First-principles data

KPrPdO₃ [C2/m], 300 K / r²SCAN / phonon frequency below which 50% of the heat is carried for a grain size of 100 nm: 70 cm⁻¹ / phonon frequency below which 90% of the heat is carried for a grain size of 100 nm: 287 cm⁻¹
YBiNi₂O₆ [R3], 600 K / r²SCAN+U / phonon frequency below which 50% of the heat is carried for a grain size of 100 nm: 67 cm⁻¹ / phonon frequency below which 90% of the heat is carried for a grain size of 100 nm: 147 cm⁻¹
ZnWO₄ [C2/c], 300 K / r²SCAN+rVV10 / phonon frequency below which 50% of the heat is carried for a grain size of 100 nm: 68 cm⁻¹ / phonon frequency below which 90% of the heat is carried for a grain size of 100 nm: 275 cm⁻¹
In₂VO₅ [Pna2₁], 300 K / r²SCAN+U / phonon frequency below which 50% of the heat is carried for a grain size of 100 nm: 75 cm⁻¹ / phonon frequency below which 90% of the heat is carried for a grain size of 100 nm: 234 cm⁻¹
CsNaTiO₃ [Cmcm], 300 K / r²SCAN / phonon frequency below which 50% of the heat is carried for a grain size of 100 nm: 88 cm⁻¹ / phonon frequency below which 90% of the heat is carried for a grain size of 100 nm: 449 cm⁻¹
TiSnGeO₆ [P-31c], 600 K / r²SCAN / phonon frequency below which 50% of the heat is carried for a grain size of 100 nm: 103 cm⁻¹ / phonon frequency below which 90% of the heat is carried for a grain size of 100 nm: 279 cm⁻¹
Ga₂Te₃ [I4₁md], 300 K / r²SCAN+rVV10 / phonon frequency below which 50% of the heat is carried for a grain size of 100 nm: 40 cm⁻¹ / phonon frequency below which 90% of the heat is carried for a grain size of 100 nm: 107 cm⁻¹
YbOCl [R-3m], 300 K / r²SCAN+rVV10 / phonon frequency below which 50% of the heat is carried for a grain size of 100 nm: 82 cm⁻¹ / phonon frequency below which 90% of the heat is carried for a grain size of 100 nm: 146 cm⁻¹
Ba₃Sc₂TeO₉ [P6₃mc], 600 K / r²SCAN / phonon frequency below which 50% of the heat is carried for a grain size of 100 nm: 62 cm⁻¹ / phonon frequency below which 90% of the heat is carried for a grain size of 100 nm: 346 cm⁻¹
CrSbSe₃ [Pnma], 600 K / r²SCAN+rVV10 / phonon frequency below which 50% of the heat is carried for a grain size of 100 nm: 58 cm⁻¹ / phonon frequency below which 90% of the heat is carried for a grain size of 100 nm: 129 cm⁻¹
beta-PrZnPO [R-3m], at 600 K / r²SCAN / phonon frequency below which 50% of the heat is carried for a grain size of 100 nm: 74 cm⁻¹ / phonon frequency below which 90% of the heat is carried for a grain size of 100 nm: 138 cm⁻¹
MgH₂Se₂O₈ [P2₁/c], 300 K / r²SCAN / phonon frequency below which 90% of the heat is carried for a grain size of 100 nm: 233 cm⁻¹
Ba₅SeS₄ [Immm], 300 K / r²SCAN+rVV10 / phonon frequency below which 50% of the heat is carried for a grain size of 100 nm: 56 cm⁻¹ / phonon frequency below which 90% of the heat is carried for a grain size of 100 nm: 104 cm⁻¹
AgCd₂AlSe₄ [I-42m], 300 K / r²SCAN+rVV10 / phonon frequency below which 50% of the heat is carried for a grain size of 100 nm: 29 cm⁻¹ / phonon frequency below which 90% of the heat is carried for a grain size of 100 nm: 86 cm⁻¹
Ca₃LaP₃ [P2₁3], 300 K / r²SCAN / phonon frequency below which 50% of the heat is carried for a grain size of 100 nm: 55 cm⁻¹ / phonon frequency below which 90% of the heat is carried for a grain size of 100 nm: 200 cm⁻¹
Sr₃RuO₆ [R-3], 600 K / r²SCAN / phonon frequency below which 50% of the heat is carried for a grain size of 100 nm: 52 cm⁻¹ / phonon frequency below which 90% of the heat is carried for a grain size of 100 nm: 162 cm⁻¹
Y₂Bi₄S₉ [P-3c1], 300 K / r²SCAN+rVV10 / phonon frequency below which 50% of the heat is carried for a grain size of 100 nm: 33 cm⁻¹ / phonon frequency below which 90% of the heat is carried for a grain size of 100 nm: 98 cm⁻¹
Ca2Cr2O5 [Ima2], at 600 K / r²SCAN+U / phonon frequency below which 50% of the heat is carried for a grain size of 100 nm: 89 cm⁻¹ / phonon frequency below which 90% of the heat is carried for a grain size of 100 nm: 410 cm⁻¹
Li2CN2 [I4/mmm], at 600 K / r²SCAN / phonon frequency below which 50% of the heat is carried for a grain size of 100 nm: 132 cm⁻¹
Sr₅P₄ [Cmce], 300 K / r²SCAN+rVV10 / phonon frequency below which 50% of the heat is carried for a grain size of 100 nm: 50 cm⁻¹ / phonon frequency below which 90% of the heat is carried for a grain size of 100 nm: 139 cm⁻¹
LiU₃O₈ [Amm2], 300 K / r²SCAN+U / phonon frequency below which 50% of the heat is carried for a grain size of 100 nm: 75 cm⁻¹ / phonon frequency below which 90% of the heat is carried for a grain size of 100 nm: 210 cm⁻¹
CuIrF₆ [P-1], 600 K / r²SCAN / phonon frequency below which 50% of the heat is carried for a grain size of 100 nm: 63 cm⁻¹ / phonon frequency below which 90% of the heat is carried for a grain size of 100 nm: 202 cm⁻¹
InMoO₄ [C2/c], 300 K / r²SCAN+U / phonon frequency below which 50% of the heat is carried for a grain size of 100 nm: 88 cm⁻¹ / phonon frequency below which 90% of the heat is carried for a grain size of 100 nm: 348 cm⁻¹
ScAlCO [P6₃mc], 300 K / r²SCAN / phonon frequency below which 50% of the heat is carried for a grain size of 100 nm: 183 cm⁻¹ / phonon frequency below which 90% of the heat is carried for a grain size of 100 nm: 336 cm⁻¹